DFT results

C₂H₆CoO₆ [No. 14] | r2SCAN+U+rVV10 | energy above hull (E_hull) 82 meV atom⁻¹ | ρ 2.23 g/cm3
C7H4N3OTl [P21/c] | r2SCAN+rVV10 | energy above hull (E_hull) 366 meV atom⁻¹ | cohesion energy 5.11 eV/atom | ρ 3.03 g/cm3 | energy of formation including the spin-orbit interaction 0.083 eV/atom
C₁₅H₁₁N₃O₃ [No. 9] | r2SCAN+rVV10 | energy above hull (E_hull) 355 meV atom⁻¹ | cohesion energy 5.18 eV/atom | ρ 1.52 g/cm3
Mg₂TaWO₆ [No. 146] | r2SCAN+U | energy above hull (E_hull) 113 meV atom⁻¹ | ρ 7.60 g/cm3
LiNpF4 [C2/c] | r2SCAN+U | energy above hull (E_hull) 55 meV atom⁻¹ | ρ 6.58 g/cm3
TlAgMgCl₄ [No. 11] | r2SCAN+rVV10 | energy above hull (E_hull) 88 meV atom⁻¹ | cohesion energy 3.22 eV/atom | ρ 4.40 g/cm3 | energy of formation including the spin-orbit interaction -1.398 eV/atom
Al₅C₃N [No. 186] | r²SCAN | energy above hull (E_hull) 55 meV atom⁻¹ | cohesion energy 5.54 eV/atom | ρ 3.02 g/cm3; vs experiment: density 3.039 g/cm³ (X-ray density, X-ray diffraction)
K₃TlFe₂Cl₉ [No. 8] | r2SCAN+U+rVV10 | energy above hull (E_hull) 71 meV atom⁻¹ | ρ 3.09 g/cm3 | energy of formation including the spin-orbit interaction -1.538 eV/atom
BrCl [Cmcm] | r2SCAN+rVV10 | energy above hull (E_hull) 0.0 meV atom⁻¹ | cohesion energy 1.53 eV/atom | ρ 3.41 g/cm3
Rb2NaScI6 [Fm-3m] | r2SCAN+rVV10 | energy above hull (E_hull) 37 meV atom⁻¹ | cohesion energy 3.10 eV/atom | ρ 4.03 g/cm3 | energy of formation including the spin-orbit interaction -1.515 eV/atom
Ba2SrSi2 [P4/mbm] | r²SCAN | energy above hull (E_hull) 79 meV atom⁻¹ | cohesion energy 3.46 eV/atom | ρ 3.93 g/cm3
C₆H₁₄N₄O₆Zn [No. 2] | r2SCAN+rVV10 | energy above hull (E_hull) 66 meV atom⁻¹ | cohesion energy 4.44 eV/atom | ρ 1.86 g/cm3